* CuInZrS3 (space group Cmcm), holes: HSE06 + spin-orbit coupling Seebeck coefficient at 900 K (doping 1e+18 per cm³) 607 μV/K, Seebeck coefficient at 900 K (doping 1e+19 per cm³) 433 μV/K, Seebeck coefficient at 900 K (doping 1e+20 per cm³) 241 μV/K, Seebeck coefficient at 900 K (doping 1e+21 per cm³) 83 μV/K
* tetragonal Al₂Mo₅Ru (space group P4̄m2, #115): SevenNet-0 (machine-learned potential) shear modulus (Hill average) 75.89 GPa, Young's modulus (Hill average) 206.0 GPa, elastic constant C11 384.1 GPa, elastic constant C12 178.1 GPa, elastic constant C13 161.4 GPa, elastic constant C33 398.6 GPa
* LaPt3Al2 (space group P6/mmm), +4.5% shear strain between [0001] and [11-20]: PET-OMAD-S (machine-learned potential) lowest optical phonon at the zone centre (negative if imaginary) -35.67 cm⁻¹
* cubic Al(111)/monoclinic V₂O₅(001) junction: r²SCAN+rVV10 (remark: this method failed a lab check: work of separation) work of separation 2.61 J/m²
* tetragonal CoYSi (space group P4/nmm, #129): r2SCAN unscreened plasma energy of free electrons 2.33 eV, lowest plasmon 16.44 eV, sunlight absorbed by an opaque piece 50 %, daylight through a 10 nm film 32 %, mean interband ε2 from 800 to 2500 nm 30
* hexagonal Ta₃SiS₆ (space group P6₃/mcm, #193): r2SCAN states at the Fermi level 0.25 per eV per atom
* BeHg3S4 (space group P-43m): TASK hole mass (harmonic mean over directions) 0.889 m_e
* rhombohedral Ce₂H₄S (space group R3̄m, #166): r2SCAN volume 14 Å³ per atom
* amorphous 81TiO₂–19Nb₂O₅ (mol%): r²SCAN+rVV10 (remark: a learned potential made the glass; this method failed its lab check; its conductivities tend to be low) Allen-Feldman thermal conductivity at 300 K 1.02 W/(m K), thermal diffusivity at 300 K 0.417 mm²/s
* orthorhombic Ru₃TaTi₂ (010) surface (space group Cmmm, #65), 19.5 Å film: GAM density of states within about 0.2 eV of the Fermi level 0.569 states/eV per atom
* Ca3Ga2P4 (space group C2/c): HSE06 calculated band gap 1.7 eV
* Ba4SbTe2Cl (space group I4/mmm), (100) surface, 13.7 Å film: N12 surface electron affinity 2.2 eV